## Al2Mg2S3Te2 (P-3m1)
rVV10 results
elastic constant C13: 14.23 GPa
elastic constant C33: 57.93 GPa
elastic constant C44: 12.77 GPa
Poisson's ratio (Hill average): 0.271

## Cr2GdLiO8 (I-4m2)
r2SCAN meta-GGA results
nearest neighbours (Cr–O): 1.63 Å
nearest neighbours (Gd–O): 2.31 Å
nearest neighbours (Li–O): 2.32 Å

## (100) CuHfGe2 surface (P4/nmm), 3.8 Å film
r2SCAN meta-GGA results
work function: 4.50 eV

## GaYBa2Te5 (Cmc21), magnesium-on-gallium substitution, in the growth that favours it most
r2SCAN+rVV10 with HSE06 band edges results
remark: further charges may be stable
formation energy with Fermi level in mid gap: 0.15 eV

## ordered Cd0.75Hg0.25Te (R3m), +1.5% uniaxial strain along [1-100]
r2SCAN meta-GGA results
remark: without LO-TO splitting
highest zone-center phonon: 153 cm-1

## Ti3NbSi2 (Cmmm)
HSE06 hybrid DFT results
calculated band gap: 0.00 eV

## Ca2CoF6 (P21/c)
r2SCAN+U and HSE06 results
strongest infrared line: 356 cm-1
strongest infrared line's intensity: 392 km/mol
total infrared intensity: 2237 km/mol
highest polar longitudinal frequency: 513 cm-1

## KMn2Zn2P3 (R-3m)
r2SCAN meta-GGA results
formation energy: -0.45 eV/atom

## I-42m Cu2ZnSiTe4 (001) covered by F-43m GaSb (100)
r2SCAN+rVV10 with HSE06 band edges results
valence offset (film less substrate): 0.94 eV
conduction offset (film less substrate): 0.67 eV

## InBe2Pt2 (I4/mmm)
r2SCAN meta-GGA results
magnetic moment: 0.00 μB/atom

## InGa3N4 (Cm), N 1s core level
HSE06 hybrid DFT results
binding energy from the valence band top: 394.71 eV

## Co9WNbTa (C2), titanium-on-niobium substitution, 1 in 4
r2SCAN meta-GGA results
lattice constant a: 5.062 Å
lattice constant b: 15.20 Å
lattice constant c: 3.581 Å
mean distance from the doped site to its 12 nearest neighbours: 2.529 Å
change in volume per atom: -0.418 %

## P63/mmc Nb2AlC (0001)/R-3c GaF3 (0001) contact, lattice match 2
r2SCAN+rVV10 with HSE06 band edges results
remark: this method failed a lab check: a barrier's change between two metals on one substrate
electron barrier: 1.27 eV
hole barrier: 6.49 eV

## La3Mo2N6 (I4/mmm)
r2SCAN meta-GGA results
nearest neighbours (Mo–N): 1.93 Å
nearest neighbours (La–N): 2.47 Å

## film of P63/m Si3N4 (10-10) on I-42d ZnSnP2 (110)
r2SCAN+rVV10 results
work of separation: 1.60 J/m²
shortest distance across: 1.69 Å
interface dipole: -0.363 eV

## (101) L10 PdNi surface (P4/mmm)
r2SCAN meta-GGA results
work function: 4.67 eV

## C24H22N2O4 (P-1)
DFT-LDA results
electron effective mass: 2.42 m_e

## Ca3Mg2Pt3In (Amm2)
r2SCAN meta-GGA results
plasma frequency: 4.24 eV
rms Fermi velocity: 6.24 ×10⁵ m/s
resistivity times mean free path: 18.5 ×10⁻¹⁶ Ω m²
lowest plasma frequency: 3.72 eV
highest plasma frequency: 4.50 eV
resistivity times mean free path along best axis: 17.4 ×10⁻¹⁶ Ω m²

## antiperovskite AlTi3C, C 1s core level, reference: graphite, in space group 194
r2SCAN meta-GGA results
binding energy from the Fermi level: 281.96 eV
binding energy shift: -2.44 eV
initial state part of the shift: -1.22 eV
screening part of the shift: -1.22 eV

## CuScBaTe3 (P21/m)
r2SCAN meta-GGA results
hole mass (harmonic mean over directions): 0.472 m_e

## Ba3Pd2Zn4 (C2/m)
r2SCAN meta-GGA results
mean Bader basin volume (Ba): 29.3 Å³
mean Bader basin volume (Pd): 28.2 Å³
mean Bader basin volume (Zn): 23.6 Å³

## (111) YNaCs2H6 surface (Fm-3m)
r2SCAN meta-GGA results
surface energy: 0.29 J/m2

## C2H6Cl2STe (P21), on the lattice of C2H6Cl2SSe
r2SCAN+D3(BJ) results
calculated smallest direct gap: 2.712 eV

## Cs2HgAlBr5 (I4mm)
r2SCAN+rVV10 results
electrons per atom (filled shells, Cs 5p): 6.0
band centre from the valence band top (filled shells, Cs 5p): -6.92 eV
electrons per atom (filled shells, Hg 5d): 10
band centre from the valence band top (filled shells, Hg 5d): -4.44 eV
electrons per atom (filled shells, Al 3p): 1.6
electrons per atom (filled shells, Br 4p): 5.5

## (112) fluorine surface (Cmce)
r2SCAN+rVV10 results
surface energy: 0.12 J/m2

## BiIn2Ag2 (P4/mbm)
r2SCAN meta-GGA results
formation energy: 0.07 eV/atom

## CuSrAs (P63/mmc), interstitial hydrogen, in the growth that favours it most
r2SCAN with HSE06 band edges results
formation energy with Fermi level in mid gap: 0.55 eV

## niobium phosphide (I41md)
r2SCAN meta-GGA results
shear modulus: 117 GPa
Young's modulus: 292 GPa

## Ga4PdRh2Ca (R-3m)
r2SCAN meta-GGA results
mean Bader charge (Ca): 1.39 e
mean Bader charge (Rh): -0.89 e
mean Bader charge (Pd): -0.51 e
mean Bader charge (Ga): 0.23 e

## ordered In0.5Al0.5P0.25As0.75 (R3m), on the lattice of In2Al2PSb3
HSE06 hybrid DFT results
calculated band gap: 0.24 eV

## AgLaO2 (R-3m)
r2SCAN meta-GGA results
highest polar longitudinal frequency: 614 cm-1

## pyrite-type CdS2, cadmium vacancy defect, in the growth that favours it most
r2SCAN with HSE06 band edges results
remark: further charges may be stable
formation energy with Fermi level in mid gap: -0.28 eV